Simulation summary

| crystal | symmetry | system | functional | remark | result |
|---|---|---|---|---|---|
| Ag(001)–calcium hexaboride-type LaB6(111) interface | - | - | r2SCAN+rVV10 | - | reversible work per unit area to separate the interface into two free surfaces 1.40 J/m^2; W_ad (capped at 2γ_metal) 1.40 J/m^2; contact angle 85 deg; interlayer distance at the interface 2.00 angstrom |
| Ca2Pd5Ga5 | Pmmm | - | r2SCAN meta-GGA | - | Re ε_r at 633 nm wavelength -9.0; imaginary dielectric function ε_2(633 nm) 9.9 |
| Ga1.875Sc0.125O3 | C2/m, no. 12 | chemically disordered alloy | r2SCAN meta-GGA | - | E_mix 14.7 meV/atom; mixing enthalpy interaction parameter 0.628 eV per shared site; mass density 5.76 g/cm3; departure of the cell volume from Vegard's law (positive if larger) 0.3 % |
| Pd2ScZn9 | R-3m, no. 166 | - | r2SCAN meta-GGA | - | DOS at the Fermi level 0.27 per eV per atom |
| Au3Mg2Sc2Zn | P-4m2, no. 115 | - | r2SCAN meta-GGA | - | bulk modulus B 97 GPa |
| Zr4Fe2N | Fd-3m | - | r2SCAN meta-GGA | without LO-TO splitting | highest-frequency Γ mode without LO–TO splitting 507 cm^-1 |
| N2SrTi | P4/nmm, no. 129 | p-type carriers | r2SCAN with spin–orbit coupling | The undoped crystal's own electrons and holes change the coefficient by 10 μV/K or more up to 10¹⁸ per cm³ at 900 K, and the second set's often at heavier doping and lower temperature too. Those values hang on the gap, and on giving electrons and holes the same relaxation time. r2SCAN usually makes a gap too narrow. HSE06 gives these bands a gap of 1.94 eV | largest ratio of power factor to scattering time at room temperature 32 ×10¹⁰ W/(m K² s); largest ratio of power factor to scattering time at 600 K 80 ×10¹⁰ W/(m K² s); largest ratio of power factor to scattering time at 900 K 120 ×10¹⁰ W/(m K² s) |
| HfNbTi4 | P21/m, no. 11 | - | r2SCAN meta-GGA | - | Fermi-level density of states g(E_F) in the presence of SOC 1.23 per eV per atom; cohesion energy calculated with SO coupling 5.09 eV per atom |